First-principles data

CaBi2Te4 (space group R-3m), electrons / r²SCAN + spin-orbit coupling (remark: The undoped crystal's own electrons and holes change the coefficient by 10 μV/K or more up to 10¹⁸ per cm³ at 300 K, up to 10¹⁹ at 600 K and up to 10¹⁹ at 900 K, and the second set's often at heavier doping and lower temperature too. Those values hang on the gap, and on giving electrons and holes the same relaxation time. r2SCAN usually makes a gap too narrow. HSE06 gives these bands a gap of 0.16 eV) / Seebeck coefficient at 600 K (doping 1e+18 per cm³): -77 μV/K / Seebeck coefficient at 600 K (doping 1e+19 per cm³): -129 μV/K / Seebeck coefficient at 600 K (doping 1e+20 per cm³): -88 μV/K